Simulation summary

## monoclinic hafnium dioxide, defect pair of a Ca substitutional on Hf and a Sr substitutional on Hf
PBE0 results
remark: the host may rearrange around Ca_Hf–Sr_Hf(0); the host may rearrange around Ca_Hf(0); the host may rearrange around Sr_Hf(0)
complex binding energy for (Ca_Hf-Sr_Hf)^{0} formed from Ca_Hf^{0} + Sr_Hf^{0} (positive if bound): 0.61 eV

## TaZnAl4 in Pmmm
r2SCAN results
5d-projected local density of states at the Fermi level per eV per tantalum atom: 0.75
3d-projected local density of states at the Fermi level per eV per zinc atom: 0.011
3p-projected local density of states at the Fermi level per eV per aluminum atom: 0.17

## La2FeIn8 in P4/mmm, no. 123, Mn substitutional on Fe, 1 of 4 replaced
PBEsol results
remark: not the ground state
near-Fermi-level density of states (DOS, window half-width ≈ 0.4 eV): 0.613 states/eV per atom
spin polarization ratio near the Fermi energy: -29.32 %
total spin magnetic moment of the cell: 6.628 μ_B
maximum local spin moment: 3.140 μ_B

## ReNCl4 (rhenium nitride tetrachloride) in I4, no. 79, at 4 GPa
r²SCAN+rVV10 results
volume strain εV: -13.19 %

## (11-20)-oriented Co2Sn3Te3 surface in R-3, no. 148, outermost layer a half layer of Te, subsurface Sn3Te2, from the bulk band edges
r2SCAN results
surface electron affinity χ: 4.01 eV

## CaLaPd2Zn2 in P-3m1, no. 164
r2SCAN results
Vzz(Zn): 8.42 ×10²¹ V/m²
EFG asymmetry (Zn): 0.00
unsigned quadrupole coupling constant (QCC) of Zn: 24.8 MHz
highest NQR transition frequency for Zn: 7.45 MHz

## CdAlAsSe in Pmm2
r²SCAN+rVV10 results
bulk modulus K: 63 GPa

## NaInS2 in I-42d, no. 122
OFR2 results
remark: doubtful: it includes the strain energy of another functional's geometry
ΔEf: -0.98 eV per atom